Calculated properties

Q: What does r2SCAN+U give for KVHBP2O9 (P-1)?
A: The 2p-projected electron count per B site in the occupied bands is 1.1, the normalized first moment of the occupied B 2p projected density of states about the VBM is -8.32 eV, the 3p-projected electron count per P site in the occupied bands is 1.1, the normalized first moment of the occupied P 3p projected density of states about the VBM is -6.93 eV, the 2p-projected electron count per O site in the occupied bands is 5.0 and the normalized first moment of the occupied O 2p projected density of states about the VBM is -4.67 eV.

Task: estimate the r²SCAN result for LiYbSb (Pnma).
Answer: 5d-projected electron count per Yb site in the occupied bands 1.7, 4f-projected electron count per Yb site in the occupied bands 13.9, centroid of the occupied Yb 4f PDOS (EF = 0) -0.24 eV, 5s-projected electron count per Sb site in the occupied bands 1.4, centroid of the occupied Sb 5s PDOS (EF = 0) -9.87 eV and 5p-projected electron count per Sb site in the occupied bands 4.1

Q: What does r²SCAN give for PdBaGe (P213, cubic)?
A: The 4p-projected electron count per Ge site in the occupied bands is 3.3 and the centroid of the occupied Ge 4p PDOS (EF = 0) is -2.22 eV.

Q: What does r2SCAN+U give for CuCa2SrF8 (P-1, triclinic)?
A: The 3d-projected electron count per Cu site in the occupied bands is 9.1, the normalized first moment of the occupied Cu 3d projected density of states about the VBM is -2.24 eV, the 2p-projected electron count per F site in the occupied bands is 5.8 and the normalized first moment of the occupied F 2p projected density of states about the VBM is -1.70 eV.

Task: estimate the r²SCAN result for ZnRhLa2 (P21/m, monoclinic).
Answer: 5d-projected electron count per La site in the occupied bands 2.3, centroid of the occupied La 5d PDOS (EF = 0) -1.76 eV, 4f-projected electron count per La site in the occupied bands 0.2, centroid of the occupied La 4f PDOS (EF = 0) -1.67 eV, 4d-projected electron count per Rh site in the occupied bands 8.4 and centroid of the occupied Rh 4d PDOS (EF = 0) -2.47 eV

Q: What does r²SCAN give for Ga5RuU (P4/mmm, tetragonal)?
A: The 4s-projected electron count per Ga site in the occupied bands is 1.0, the centroid of the occupied Ga 4s PDOS (EF = 0) is -6.18 eV, the 4p-projected electron count per Ga site in the occupied bands is 1.8 and the centroid of the occupied Ga 4p PDOS (EF = 0) is -3.12 eV.

Task: estimate the r2SCAN+U result for CuMn3Cr2P6O24 (P1, triclinic).
Answer: 3p-projected electron count per P site in the occupied bands 1.0, normalized first moment of the occupied P 3p projected density of states about the VBM -6.11 eV, 2p-projected electron count per O site in the occupied bands 5.0 and normalized first moment of the occupied O 2p projected density of states about the VBM -3.97 eV

Task: estimate the r2SCAN+rVV10 result for PtLa4PSe2 (P2/m, monoclinic).
Answer: 3p-projected electron count per P site in the occupied bands 3.8, centroid of the occupied P 3p PDOS (EF = 0) -2.41 eV, 4p-projected electron count per Se site in the occupied bands 4.5 and centroid of the occupied Se 4p PDOS (EF = 0) -3.95 eV

Q: What does r2SCAN+rVV10 give for YInSnCl6 (P312)?
A: The 4d-projected electron count per Y site in the occupied bands is 1.6, the 5s-projected electron count per In site in the occupied bands is 2.0, the normalized first moment of the occupied In 5s projected density of states about the VBM is -1.97 eV, the 5p-projected electron count per In site in the occupied bands is 0.7, the 5s-projected electron count per Sn site in the occupied bands is 2.0 and the normalized first moment of the occupied Sn 5s projected density of states about the VBM is -4.72 eV.

Q: What does r²SCAN give for Y2TiIr4Ge3 (P-4m2)?
A: The 4s-projected electron count per Ge site in the occupied bands is 1.4, the centroid of the occupied Ge 4s PDOS (EF = 0) is -9.82 eV, the 4p-projected electron count per Ge site in the occupied bands is 2.9 and the centroid of the occupied Ge 4p PDOS (EF = 0) is -4.18 eV.

Task: estimate the r2SCAN+rVV10 result for OsCs6P4 (P63mc, hexagonal).
Answer: 5p-projected electron count per Cs site in the occupied bands 5.9, centroid of the occupied Cs 5p PDOS (EF = 0) -10.25 eV, 5d-projected electron count per Os site in the occupied bands 6.8, centroid of the occupied Os 5d PDOS (EF = 0) -3.93 eV, 3p-projected electron count per P site in the occupied bands 4.2 and centroid of the occupied P 3p PDOS (EF = 0) -2.31 eV

Task: estimate the r2SCAN+U+rVV10 result for Co2NiO6 (C2/m, monoclinic).
Answer: 3d-projected electron count per Ni site in the occupied bands 7.9, normalized first moment of the occupied Ni 3d projected density of states about the VBM -3.60 eV, 3d-projected electron count per Co site in the occupied bands 6.9, normalized first moment of the occupied Co 3d projected density of states about the VBM -3.49 eV, 2p-projected electron count per O site in the occupied bands 4.8 and normalized first moment of the occupied O 2p projected density of states about the VBM -3.00 eV

Q: What does r²SCAN give for Pt9CrSb2 (P4/mmm, tetragonal)?
A: The 3d-projected electron count per Cr site in the occupied bands is 4.9, the centroid of the occupied Cr 3d PDOS (EF = 0) is -1.74 eV, the 5d-projected electron count per Pt site in the occupied bands is 9.0, the centroid of the occupied Pt 5d PDOS (EF = 0) is -3.56 eV, the 5s-projected electron count per Sb site in the occupied bands is 1.7 and the centroid of the occupied Sb 5s PDOS (EF = 0) is -10.40 eV.

Q: What does r2SCAN+rVV10 give for C6H8N12Zn (P-1, triclinic)?
A: The 1s-projected electron count per H site in the occupied bands is 0.7 and the normalized first moment of the occupied H 1s projected density of states about the VBM is -7.07 eV.

Task: estimate the r²SCAN result for Pd8Fe2Ge (C2/m, monoclinic).
Answer: 4p-projected electron count per Ge site in the occupied bands 2.7 and centroid of the occupied Ge 4p PDOS (EF = 0) -4.21 eV

Task: estimate the r2SCAN+rVV10 result for GaIn4Tl3I8 (R-3m, rhombohedral).
Answer: 4s-projected electron count per Ga site in the occupied bands 2.0, normalized first moment of the occupied Ga 4s projected density of states about the VBM -4.23 eV, 4p-projected electron count per Ga site in the occupied bands 1.0, 5p-projected electron count per I site in the occupied bands 5.2 and normalized first moment of the occupied I 5p projected density of states about the VBM -2.56 eV